DFT results

## BaMn2Sn2 (I4/mmm, no. 139), [100], [001] shear strain component = +1.5%
MACE-MPA-0 (machine-learned potential) results
lowest zone-center optical phonon frequency (negative if imaginary): 29.59 1/cm

## Ag2CdGeS2Se2 (Fmm2, no. 42)
PET-OMat-S (machine-learned potential) results
lowest zone-center optical phonon frequency (negative if imaginary): 31.57 1/cm

## TiSnS3Se (Pm, no. 6)
rVV10 results
lowest zone-center optical phonon frequency (negative if imaginary): -72.70 1/cm

## ordered RuIn0.2Al0.8 (P4/mmm, no. 123)
DFT-PBEsol results
lowest zone-center optical phonon frequency (negative if imaginary): 78.49 1/cm

## ordered HgGe0.5Si0.5As2 (I-4, no. 82), uniaxially strained by -1% along [001]
PET-OMat-S (machine-learned potential) results
lowest zone-center optical phonon frequency (negative if imaginary): 24.15 1/cm

## Nb8Ni3Ru (C2/m, no. 12), (001) plane strained biaxially by -2%
DFT-r2SCAN results
lowest zone-center optical phonon frequency (negative if imaginary): 85.34 1/cm

## ordered ZnSn0.75Ge0.25N2 (P1, no. 1)
DFT-HSE06 results
lowest zone-center optical phonon frequency (negative if imaginary): 108.8 1/cm

## Ba3Cd3SbAs2H3 (R3, no. 146), same cell size and shape as Ba3Mg3SbAs2H3
DFT-PBEsol results
lowest zone-center optical phonon frequency (negative if imaginary): 59.16 1/cm